First-principles data

[r2SCAN] Sn3Ca2O8 (space group P6_3mc), at 600 K: κ_L along a = 3.8 W m-1 K-1, lattice contribution to the b-axis thermal conductivity = 3.8 W m-1 K-1, κ_ph ∥ c = 2.0 W m-1 K-1
[r²SCAN+rVV10] Pb2Cs2O3 (space group I2_13), at 300 K: phonon thermal conductivity = 1.1 W m-1 K-1, k_L (no isotope scattering) = 1.1 W m-1 K-1, lattice thermal conductivity including grain-boundary scattering (100 nm grains) = 0.81 W m-1 K-1, thermal diffusivity of the lattice = 0.73 mm²/s, C_V = 1.45 MJ/(m³ K), heat-capacity-weighted anharmonic linewidth (% of frequency) = 5.0
[r²SCAN+U] MnCoNd2O6 (space group P2_1/c), at 600 K: phonon thermal conductivity = 3.0 W m-1 K-1, k_L (no isotope scattering) = 3.0 W m-1 K-1, lattice thermal conductivity including grain-boundary scattering (100 nm grains) = 2.4 W m-1 K-1, thermal diffusivity of the lattice = 0.90 mm²/s, C_V = 3.35 MJ/(m³ K), heat-capacity-weighted anharmonic linewidth (% of frequency) = 4.6
[r²SCAN+rVV10] Ba2InAlSe5 (space group Cmc21), at 300 K: phonon thermal conductivity = 0.95 W m-1 K-1, k_L (no isotope scattering) = 0.95 W m-1 K-1, lattice thermal conductivity including grain-boundary scattering (100 nm grains) = 0.79 W m-1 K-1, thermal diffusivity of the lattice = 0.68 mm²/s, C_V = 1.39 MJ/(m³ K), heat-capacity-weighted anharmonic linewidth (% of frequency) = 3.4